Compound	Space group	Case	Functional	Remark	Result
Tb3ONSe2	C2/m	vacant oxygen site (VO)	HSE	further charges may be stable; 4f levels left out	transition level above valence band (+2/+1) 1.74 eV; transition level below conduction band (+2/+1) 1.20 eV; transition level above valence band (+1/0) 2.39 eV; transition level below conduction band (+1/0) 0.55 eV
UAsSe4	P2/m	-	r²SCAN+rVV10 shifted to the HSE06 gap	-	refractive index at 589 nm (along a) 3.28; refractive index at 589 nm (along b) 4.25; refractive index at 589 nm (along c) 4.51
BaAu2SiS4	I222	-	r²SCAN+rVV10	-	elastic constant (C44) 5.3 GPa; elastic constant (C55) 14.2 GPa; elastic constant (C66) 19.0 GPa
Ta2Si	I4/mcm	indium substitutional on silicon (InSi), substituted fraction x = 1/8	r²SCAN+SOC	-	substitution energy 3.4 eV